compound, symmetry, method, vibrational entropy (50 K) [J/(mol K)], vibrational entropy (100 K) [J/(mol K)], vibrational entropy (200 K) [J/(mol K)], vibrational entropy (298 K) [J/(mol K)], vibrational entropy (600 K) [J/(mol K)], vibrational entropy (1000 K) [J/(mol K)]
orthorhombic In3PS3, "Pmn21, orthorhombic", r²SCAN+rVV10, 39.9, 92.4, 176.4, 237.3, 352.8, 440.3